Computed values

When monoclinic Sc$_2$Rh$_3$Ga$_9$ intermetallic in C2/c, #15 is calculated with r2SCAN, the unit cell volume (Z = 4) is 882.6 Å³ and the volume per atom is 15.76 Å³.

When Ti2ZnN in Cmcm is calculated with r2SCAN+rVV10, the unit cell volume (Z = 4) is 199.7 Å³.

When Ti3Mo3Ge2Si in P-62m is calculated with HSE12s, the volume of the unit cell (9 atoms) is 136.4 Å³.

We ran rSCAN on Mg2TiGa in P4/mmm and found that its volume of the unit cell is 70.69 Å³ and its number of atoms in the cell is 4.

When tetragonal Cs$_2$NbI$_4$F$_2$ in I4/mmm, #139 is calculated with r2SCAN+rVV10, the volume of the unit cell (Z = 2) is 701.1 Å³ and the volume per atom is 38.95 Å³.

We ran r2SCAN on tetragonal platinum sulfide (PtS) in P4$_2$/mmc, #131 and found that its volume of the unit cell (Z = 2) is 74.70 Å³ and its volume per atom is 18.67 Å³.

When rhombohedral magnesium scandium aluminum oxide (MgScAlO$_4$) in R3m, #160 is calculated with PBEsol, the unit cell volume (hexagonal axes) is 226.0 Å³ and the number of atoms in the cell is 21.

When rock-salt TiN in Fm-3m is calculated with AM05, the unit cell volume (8 atoms) is 74.19 Å³ and the volume per atom is 9.274 Å³.